Simulation summary

Crystal & Symmetry & Functional & Result \\
\hline
AgCuZn & Imm2 & r²SCAN & average volume of copper atoms by Bader partitioning 12.7 Å^3; average volume of silver atoms by Bader partitioning 17.0 Å^3; average volume of zinc atoms by Bader partitioning 12.5 Å^3 \\
Bi$_{25}$GaO$_{39}$ & P1 & r²SCAN & average volume of bismuth atoms by Bader partitioning 20.2 Å^3; average volume of gallium atoms by Bader partitioning 8.7 Å^3; average volume of oxygen atoms by Bader partitioning 14.3 Å^3 \\
GeNiV & P2$_1$/m & r²SCAN & average volume of vanadium atoms by Bader partitioning 10.8 Å^3; average volume of nickel atoms by Bader partitioning 12.5 Å^3; average volume of germanium atoms by Bader partitioning 16.1 Å^3 \\
Mn$_2$S$_3$ (manganese(III) sulfide) & C2/m & r²SCAN & average volume of manganese atoms by Bader partitioning 10.0 Å^3; average volume of sulfur atoms by Bader partitioning 24.3 Å^3 \\
Sc6AgGa3 & P21/m & r²SCAN & average volume of scandium atoms by Bader partitioning 13.4 Å^3; average volume of silver atoms by Bader partitioning 32.1 Å^3; average volume of gallium atoms by Bader partitioning 29.5 Å^3 \\
Cs3Sr2F7 & I4/mmm & r²SCAN & average volume of cesium atoms by Bader partitioning 37.2 Å^3; average volume of strontium atoms by Bader partitioning 16.3 Å^3; average volume of fluorine atoms by Bader partitioning 18.2 Å^3 \\
ordered Hf$_{0.5}$Zr$_{0.5}$Ga & I4$_1$md & r²SCAN & average volume of hafnium atoms by Bader partitioning 16.7 Å^3; average volume of zirconium atoms by Bader partitioning 16.0 Å^3; average volume of gallium atoms by Bader partitioning 21.3 Å^3 \\
C$_3$Si$_3$V$_4$Zr$_2$ & C2/c & r²SCAN & average volume of zirconium atoms by Bader partitioning 13.1 Å^3; average volume of vanadium atoms by Bader partitioning 9.0 Å^3; average volume of silicon atoms by Bader partitioning 17.6 Å^3; average volume of carbon atoms by Bader partitioning 11.1 Å^3 \\